Calculated properties

Within DFT (r2SCAN), LiH [R3m] is found to have a volume of the conventional unit cell (hexagonal axes) of 98.39 Å³ and a number of atoms in the cell of 12.

Within MACE-MPA-0 (machine-learned potential), AlTiCl₆ [R3̄] is found to have a unit cell volume (hexagonal axes) of 542.6 Å³ and a number of formula units Z of 3.

Within DFT (PBEsol), MnCuGdGe₂ [I4̄m2] is found to have a unit cell volume (Z = 2) of 168.3 Å³.

Within SCAN+rVV10, Sn₃S₃Se₂Te [R3] is found to have a conventional cell volume (hexagonal axes) of 697.8 Å³ and a number of formula units Z of 3.

HfTaC [P1̄] was studied in hybrid DFT (HSE06), where its unit cell volume equals 89.61 Å³ and its number of atoms in the cell equals 6.

Within PET-OMat-S+D3(BJ) (machine-learned potential), Ga2AlN3 [P63mc] is found to have a unit cell volume (Z = 2) of 133.6 Å³ and a volume per atom of 11.14 Å³.

PtZr₆Se₂ [P6̄2m] was studied in SevenNet-l3i5 (machine-learned potential), where its unit cell volume (Z = 1) equals 183.2 Å³.

V₂Ni₃O₆ [P1̄] was studied in r2SCAN+U, where its cell volume (Z = 1) equals 109.3 Å³ and its volume per atom equals 9.940 Å³.

Within TM, Ru5TiSi4 [P4/mmm] is found to have a unit-cell volume of 127.7 Å³, a number of formula units Z of 1 and a volume per atom of 12.77 Å³.

Ta2TiVSe8 [C2/m] was studied in PET-OMat-S (machine-learned potential), where its unit cell volume (24 atoms) equals 529.7 Å³ and its volume per atom equals 22.07 Å³.

Au₃Li [Fmmm] was studied in DFT (LDA), where its unit cell volume equals 249.2 Å³ and its number of formula units Z equals 4.

SnCuPtSc [F4̄3m] was studied in DFT (r2SCAN), where its conventional cell volume equals 272.4 Å³ and its number of formula units Z equals 4.

Zn₆STe₅ [C222] was studied in DFT (LDA), where its unit cell volume equals 617.4 Å³ and its number of atoms in the cell equals 24.

NiRu₅ [P6̄m2] was studied in DFT (PBE), where its unit cell volume equals 79.82 Å³ and its number of formula units Z equals 1.

Within hybrid DFT (HSE06), CaAu2In [I4/mmm] is found to have a unit-cell volume of 172.3 Å³ and a number of atoms in the cell of 8.

Within DFT (PBEsol), HgGe₂O₅ [P1̄] is found to have a cell volume V of 188.7 Å³ and a number of atoms in the cell of 16.

Bi₂SnAu₂ [P2₁/m] was studied in hybrid DFT (HSE06), where its conventional cell volume equals 267.8 Å³ and its number of formula units Z equals 2.

Within r2SCAN+rVV10, BiEuO₄ [P2/c] is found to have a volume of the conventional unit cell of 161.8 Å³, a number of formula units Z of 2 and a volume per atom of 13.48 Å³.

Within PET-OMat-S (machine-learned potential), Ba2In [Pnma] is found to have a conventional cell volume of 541.9 Å³ and a number of formula units Z of 4.

Within MACE-MPA-0 (machine-learned potential), Mg2AuCd [Fm-3m] is found to have a cell volume V of 307.4 Å³ and a number of formula units Z of 4.

Be₃TiSc₂Si₃ [P6̄2m] was studied in DFT (r2SCAN), where its conventional cell volume equals 127.8 Å³, its number of atoms in the cell equals 9 and its volume per atom equals 14.20 Å³.

Within DFT (PBEsol), PbPtS [Pca2₁] is found to have a volume of the conventional unit cell (12 atoms) of 240.9 Å³.

Within DFT (r2SCAN), EuBaH₂Br₂ [P4mm] is found to have a conventional cell volume (6 atoms) of 139.1 Å³.

TaPt2Ni [Pmmn] was studied in EAM (force field), where its cell volume (8 atoms) equals 116.5 Å³.

Within rev-vdW-DF2, AuTe2Br [Cmcm] is found to have a cell volume of 458.4 Å³ and a number of formula units Z of 4.

Within HSE06+D3, cinnabar (HgS) [P3₂21] is found to have a unit cell volume (6 atoms) of 138.2 Å³.

YPt2Zn [I4/mmm] was studied in DFT (r2SCAN), where its cell volume V equals 139.5 Å³, its number of atoms in the cell equals 8 and its volume per atom equals 17.44 Å³.

Within DFT (r2SCAN), Ni₃PdCo [R3m] is found to have a conventional cell volume (hexagonal axes, 15 atoms) of 174.1 Å³ and a volume per atom of 11.61 Å³.

CoCl₂ [P3̄m1] was studied in DFT (LDA), where its unit cell volume (3 atoms) equals 52.29 Å³.

Within DFT (r2SCAN), TcCuO₄ [Fd3̄m] is found to have a cell volume V of 619.7 Å³, a number of formula units Z of 8 and a volume per atom of 12.91 Å³.

NiHfP₂ [P4/nmm] was studied in DFT (r2SCAN), where its cell volume equals 113.1 Å³ and its number of formula units Z equals 2.

BaSrHfNbO6 [F-43m] was studied in DFT (PBE), where its volume of the unit cell equals 566.1 Å³ and its number of atoms in the cell equals 40.